DFT results

We ran r2SCAN+rVV10 on Cd2SeS (space group I-42d) and found that its rms displacement along one axis at 0 K (Cd) is 0.048 Å, its rms displacement along one axis at 0 K (Se) is 0.046 Å and its rms displacement along one axis at 0 K (S) is 0.054 Å. We ran DFT (r2SCAN) on ordered Ga1.75Al0.25O3 (space group P-1) and found that its rms displacement along one axis at 0 K (Ga) is 0.036 Å, its rms displacement along one axis at 0 K (Al) is 0.043 Å and its rms displacement along one axis at 0 K (O) is 0.052 Å.